compound; symmetry; theory; result
CsCl-type RuSi; Pm-3m, #221; MS0; unit-cell volume (2 atoms) 24.60 Å³
zinc-blende AlAs; F-43m; AFQMC; "cell volume V (Z = 4) 183.3 Å³; volume per atom 22.91 Å³"
Hg2ZnSb2; P3m1; optB88-vdW; "cell volume (Z = 1) 130.2 Å³; volume per atom 26.03 Å³"
Pd6Al2Ge; P-62m, #189; r2SCAN; "volume of the unit cell 131.8 Å³; number of formula units Z 1; volume per atom 14.65 Å³"
PbGe2S3; Ama2, #40; vdW-DF3-opt2; "cell volume V 541.4 Å³; number of formula units Z 4"
AgZn2InTe4; I-4, #82; r2SCAN+rVV10; unit cell volume (16 atoms) 489.8 Å³
ZrTaMn2Ni4Sb4; I-4; r2SCAN; "conventional cell volume (24 atoms) 431.5 Å³; volume per atom 17.98 Å³"
HfZr2TiSi8; Cm; PBE; "cell volume 387.3 Å³; number of formula units Z 2; volume per atom 16.14 Å³"
Ag7Cu; I4/mmm; r2SCAN; conventional cell volume (Z = 2) 265.3 Å³
InGa3S6; Pc, #7; r2SCAN+rVV10; "unit-cell volume 448.2 Å³; number of formula units Z 2"
HgZnCd2SSe3; Cm, #8; SevenNet-0 (machine-learned potential); "unit-cell volume 440.5 Å³; number of formula units Z 2; volume per atom 27.53 Å³"
Li2IrPd; P-6m2, #187; r2SCAN; "unit cell volume 53.44 Å³; number of atoms in the cell 4"